When CoSO4 (space group Cmcm, No. 63) is calculated with r2SCAN+U, the cell volume (Z = 4) is 268.3 Å³ and the volume per atom is 11.18 Å³.
We ran LDA on Cu2Sn2AsBiSb2 (space group C2, No. 5) (remark: doubtful: it relaxed to a cell whose proportions differ from the given one's by over 8%) and found that its cell volume is 438.5 Å³ and its number of formula units Z is 2.
We ran PBEsol on Cr3C2 (space group Pnma) and found that its cell volume (20 atoms) is 170.0 Å³ and its volume per atom is 8.500 Å³.
When FeCN2 (space group P63/mmc, No. 194) is calculated with PBE, the cell volume (8 atoms) is 81.28 Å³.
We ran r2SCAN on LiSrYS3 (lithium strontium yttrium sulfide) (space group C2/m, No. 12) and found that its cell volume is 542.4 Å³ and its number of formula units Z is 4.
We ran r2SCAN on Pt2Al3 (space group P-3m1) and found that its cell volume (5 atoms) is 79.65 Å³ and its volume per atom is 15.93 Å³.
We ran LDA on BeO (space group Fm-3m) and found that its cell volume (Z = 4) is 46.70 Å³.
We ran PBEsol on Sr2CaAlN3 (space group P4/mmm) and found that its cell volume is 125.7 Å³ and its number of formula units Z is 1.
When CoTi2Se4 (cobalt titanium selenide) (space group C2/m, No. 12) is calculated with r2SCAN (remark: doubtful), the cell volume (Z = 2) is 267.5 Å³.
We ran HSE06 on TiHfCAs (space group P63mc, No. 186) and found that its cell volume is 115.5 Å³, its number of formula units Z is 2 and its volume per atom is 14.44 Å³.
When Cu3TaSe3S (space group R3m, No. 160) is calculated with r2SCAN+D4, the cell volume (hexagonal axes, 24 atoms) is 522.7 Å³.
When Sc3O (scandium oxide) (space group P6322, No. 182) is calculated with PBEsol, the cell volume (Z = 2) is 138.0 Å³ and the volume per atom is 17.25 Å³.
When InGaAl2Sb3As (space group Cm, No. 8) is calculated with HSE06, the cell volume (16 atoms) is 462.3 Å³.
When the La-Y-Mn-Sn compound La2YMn4Sn4 (space group Immm, No. 71) is calculated with PET-OMat-S (machine-learned potential) (remark: not the ground state), the cell volume is 516.2 Å³ and the number of formula units Z is 2.
When LaPO4 (space group P21/c) is calculated with r2SCAN, the cell volume (24 atoms) is 307.9 Å³.
We ran PET-OMat-S (machine-learned potential) on ZrWMoC2 (zirconium tungsten molybdenum carbide) (space group R3m, No. 160) and found that its cell volume (hexagonal axes, 15 atoms) is 193.4 Å³ and its volume per atom is 12.90 Å³.
When YScSe (yttrium scandium selenide) (space group P4/nmm, No. 129) is calculated with SG4, the cell volume (6 atoms) is 126.4 Å³.
When Si2CSn (space group Fmm2, No. 42) is calculated with r2SCAN, the cell volume is 298.7 Å³ and the number of formula units Z is 4.
We ran r2SCAN on the V-Mo compound VMo7 (space group P4/mmm, No. 123) and found that its cell volume (Z = 1) is 122.6 Å³.
When Y2Mo4O15 (yttrium molybdenum oxide) (space group P21/c, No. 14) is calculated with r2SCAN0, the cell volume (Z = 2) is 659.8 Å³.
We ran PBEsol on Nb3Co2RuSi3 (niobium cobalt ruthenium silicide) (space group Amm2, No. 38) and found that its cell volume is 244.3 Å³ and its number of formula units Z is 2.
We ran MACE-MPA-0 (machine-learned potential) on the Mg-Y-Fe compound Mg2YFe2 (space group I4/mmm, No. 139) and found that its cell volume (10 atoms) is 197.7 Å³.
When Ba4Bi3O10 (barium bismuth oxide) (space group I4/mmm, No. 139) is calculated with r2SCAN, the cell volume (34 atoms) is 591.3 Å³.
We ran r2SCAN on V2C (vanadium carbide) (space group Pnnm, No. 58) and found that its cell volume is 64.56 Å³, its number of formula units Z is 2 and its volume per atom is 10.76 Å³.
When Nb2MoRu5B2 (niobium molybdenum ruthenium boride) (space group P4/mbm, No. 127) is calculated with r2SCAN, the cell volume is 261.6 Å³, the number of atoms in the cell is 20 and the volume per atom is 13.08 Å³.
We ran r2SCAN on SrB2C2 (space group I4/mcm, No. 140) and found that its cell volume (20 atoms) is 237.8 Å³.
We ran r2SCAN on Ga4Se7S (space group P1) and found that its cell volume is 310.6 Å³ and its number of atoms in the cell is 12.
We ran r2SCAN on AgAuF5 (silver gold fluoride) (space group P2/c, No. 13) and found that its cell volume is 221.1 Å³ and its number of formula units Z is 2.
We ran PBEsol on LiBeAs (lithium beryllium arsenide) (space group P63/mmc, No. 194) and found that its cell volume (6 atoms) is 76.75 Å³ and its volume per atom is 12.79 Å³.
We ran r2SCAN+rVV10 on the Ta-Nb-Ni compound TaNbNi2 (space group Imma, No. 74) and found that its cell volume is 227.1 Å³ and its number of atoms in the cell is 16.
When Ni3Al7 (space group Im-3m) is calculated with r2SCAN, the cell volume (Z = 4) is 573.6 Å³.
We ran r2SCAN on the La-Ag-Au-In compound LaAgAu3In (space group R3m, No. 160) and found that its cell volume (hexagonal axes, Z = 3) is 381.6 Å³.